r2SCAN+rVV10 predicts that silicon aluminum oxynitride glass (Si0.82Al0.18O0.472N0.959) (remark: a learned potential made the glass) has a harmonic phonon specific heat at 100 K of 0.181 J/(g K), a harmonic phonon specific heat at 150 K of 0.336 J/(g K), a harmonic phonon specific heat at 200 K of 0.479 J/(g K), a harmonic phonon specific heat at 250 K of 0.603 J/(g K), a harmonic phonon specific heat at 300 K of 0.707 J/(g K) and a harmonic phonon specific heat at 400 K of 0.863 J/(g K). r2SCAN+rVV10 gives Te0.87Ge0.13 glass (remark: a learned potential made the glass) a harmonic phonon specific heat at 500 K of 0.205 J/(g K) and a harmonic phonon specific heat at 600 K of 0.206 J/(g K).